Computed values

With at 0 K, r²SCAN, we obtain for MoRbO<sub>3</sub>F (space group P1, No. 1) a max. clamped EO coefficient r<sub>ij</sub> of 29.56 pm/V, a largest clamped electro-optic figure of merit n³r/ε with ε along the field of 19.73 pm/V and a maximum clamped electro-optic figure of merit n³r of 210.1 pm/V.
With at 0 K, r²SCAN, we obtain for WPO<sub>4</sub>N (space group P4mm, No. 99) a max. clamped EO coefficient r<sub>ij</sub> of 8.35 pm/V, a maximum clamped electro-optic figure of merit n³r of 71.7 pm/V and a largest clamped electro-optic figure of merit n³r/ε with ε along the field of 12.66 pm/V.
Calculations on AgSbP<sub>2</sub>Se<sub>6</sub> (space group P2<sub>1</sub>, No. 4) with at 0 K, r²SCAN+rVV10 yield a max. clamped EO coefficient r<sub>ij</sub> of 19.99 pm/V, a maximum clamped electro-optic figure of merit n³r of 637.0 pm/V and a largest clamped electro-optic figure of merit n³r/ε with ε along the field of 23.18 pm/V.
With at 0 K, r²SCAN, we obtain for WSrLiN<sub>3</sub> (space group Cc, No. 9) a max. clamped EO coefficient r<sub>ij</sub> of 4.28 pm/V, a max. n³r^S of 43.9 pm/V and a constant-strain n³r normalised by the permittivity along the field for the most favourable direction of 3.98 pm/V.
With at 0 K, r²SCAN, we obtain for HgAgLiI<sub>4</sub> (space group P222, No. 16) a max. clamped EO coefficient r<sub>ij</sub> of 11.72 pm/V, a maximum clamped electro-optic figure of merit n³r of 108.3 pm/V and a largest clamped electro-optic figure of merit n³r/ε with ε along the field of 13.33 pm/V.
With at 0 K, the Pockels tensor, we obtain for W<sub>2</sub>InRbO<sub>8</sub> (space group P-3m1, No. 164) a max. clamped EO coefficient r<sub>ij</sub> of 0.00 pm/V, a largest clamped electro-optic figure of merit n³r/ε with ε along the field of 0.00 pm/V and a maximum clamped electro-optic figure of merit n³r of 0.0 pm/V.
With at 0 K, r²SCAN, we obtain for K<sub>3</sub>Nb<sub>3</sub>O<sub>12</sub>B<sub>2</sub> (space group P31m, No. 157) a max. clamped EO coefficient r<sub>ij</sub> of 35.92 pm/V, a maximum clamped electro-optic figure of merit n³r of 289.0 pm/V and a largest clamped electro-optic figure of merit n³r/ε with ε along the field of 14.54 pm/V.
Calculations on TaBaO<sub>2</sub>N (space group Cc, No. 9) with at 0 K, r²SCAN yield a max. clamped EO coefficient r<sub>ij</sub> of 44.38 pm/V, a constant-strain n³r normalised by the permittivity along the field for the most favourable direction of 15.20 pm/V and a max. n³r^S of 764.7 pm/V.
With at 0 K, r²SCAN, we obtain for RbAuI<sub>4</sub>O<sub>12</sub> (space group C2, No. 5) a max. clamped EO coefficient r<sub>ij</sub> of 15.21 pm/V, a max. n³r^S of 105.1 pm/V and a constant-strain n³r normalised by the permittivity along the field for the most favourable direction of 10.88 pm/V.
With at 0 K, r²SCAN, we obtain for CsBe<sub>2</sub>BO<sub>3</sub>F<sub>2</sub> (space group R32, No. 155) a max. clamped EO coefficient r<sub>ij</sub> of 0.42 pm/V, a maximum clamped electro-optic figure of merit n³r of 1.5 pm/V and a largest clamped electro-optic figure of merit n³r/ε with ε along the field of 0.29 pm/V.
With at 0 K, r²SCAN, we obtain for WTeO<sub>5</sub> (space group P2<sub>1</sub>, No. 4) a max. clamped EO coefficient r<sub>ij</sub> of 29.13 pm/V, a max. n³r^S of 272.5 pm/V and a largest clamped electro-optic figure of merit n³r/ε with ε along the field of 13.31 pm/V.
Calculations on Al<sub>2</sub>YAsSe<sub>6</sub> (space group P1, No. 1) with at 0 K, r²SCAN yield a max. clamped EO coefficient r<sub>ij</sub> of 19.16 pm/V, a max. n³r^S of 365.8 pm/V and a largest clamped electro-optic figure of merit n³r/ε with ε along the field of 24.02 pm/V.
With at 0 K, PBE, we obtain for NaHSe (space group R3m, No. 160) a max. clamped EO coefficient r<sub>ij</sub> of 4.05 pm/V, a max. n³r^S of 30.8 pm/V and a largest clamped electro-optic figure of merit n³r/ε with ε along the field of 3.72 pm/V.
Calculations on RbHI<sub>2</sub> (space group I4/mcm, No. 140) with at 0 K, the Pockels tensor yield a max. clamped EO coefficient r<sub>ij</sub> of 0.00 pm/V, a constant-strain n³r normalised by the permittivity along the field for the most favourable direction of 0.00 pm/V and a max. n³r^S of 0.00 pm/V.
With at 0 K, the Pockels tensor, we obtain for orthorhombic K2TiS3 (space group Cmcm, #63) a max. clamped EO coefficient r<sub>ij</sub> of 0.00 pm/V, a constant-strain n³r normalised by the permittivity along the field for the most favourable direction of 0.00 pm/V and a max. n³r^S of 0.00 pm/V.
Calculations on SnLaLiS<sub>4</sub> (space group Ama2, No. 40) with at 0 K, r²SCAN+rVV10 yield a max. clamped EO coefficient r<sub>ij</sub> of 4.75 pm/V, a max. n³r^S of 66.3 pm/V and a constant-strain n³r normalised by the permittivity along the field for the most favourable direction of 4.83 pm/V.
Calculations on MoO3·2H2O (space group P21) with at 0 K, r²SCAN+rVV10 yield a max. clamped EO coefficient r<sub>ij</sub> of 30.22 pm/V, a max. n³r^S of 250.9 pm/V and a constant-strain n³r normalised by the permittivity along the field for the most favourable direction of 16.76 pm/V.
Calculations on PbIrRbH<sub>6</sub> (space group F-43m, No. 216) with at 0 K, PBEsol yield a max. clamped EO coefficient r<sub>ij</sub> of 54.33 pm/V, a max. n³r^S of 710.1 pm/V and a largest clamped electro-optic figure of merit n³r/ε with ε along the field of 19.17 pm/V.
With at 0 K, r²SCAN+rVV10, we obtain for AgYTe<sub>2</sub> (space group P-42<sub>1</sub>m, No. 113) a max. clamped EO coefficient r<sub>ij</sub> of 0.89 pm/V, a max. n³r^S of 26.6 pm/V and a constant-strain n³r normalised by the permittivity along the field for the most favourable direction of 1.50 pm/V.
With at 0 K, r²SCAN, we obtain for LiNaSiO<sub>3</sub> (space group Cc, No. 9) a max. clamped EO coefficient r<sub>ij</sub> of 1.17 pm/V, a maximum clamped electro-optic figure of merit n³r of 4.6 pm/V and a largest clamped electro-optic figure of merit n³r/ε with ε along the field of 0.72 pm/V.
Calculations on TlNa<sub>2</sub>As<sub>5</sub>S<sub>9</sub> (space group P1, No. 1) with at 0 K, r²SCAN+rVV10 yield a max. clamped EO coefficient r<sub>ij</sub> of 11.66 pm/V, a max. n³r^S of 234.6 pm/V and a constant-strain n³r normalised by the permittivity along the field for the most favourable direction of 18.30 pm/V.
With at 0 K, r²SCAN, we obtain for SrReN3 (space group R3c) a max. clamped EO coefficient r<sub>ij</sub> of 12.19 pm/V, a max. n³r^S of 332.5 pm/V and a constant-strain n³r normalised by the permittivity along the field for the most favourable direction of 16.29 pm/V.
Calculations on ZnBaF<sub>4</sub> (space group Cmc2<sub>1</sub>, No. 36) with at 0 K, r²SCAN yield a max. clamped EO coefficient r<sub>ij</sub> of 1.39 pm/V, a maximum clamped electro-optic figure of merit n³r of 5.2 pm/V and a largest clamped electro-optic figure of merit n³r/ε with ε along the field of 0.47 pm/V.
Calculations on TiLiNaS<sub>3</sub> (space group Cm, No. 8) with at 0 K, r²SCAN+rVV10 yield a max. clamped EO coefficient r<sub>ij</sub> of 15.53 pm/V, a maximum clamped electro-optic figure of merit n³r of 293.5 pm/V and a largest clamped electro-optic figure of merit n³r/ε with ε along the field of 10.99 pm/V.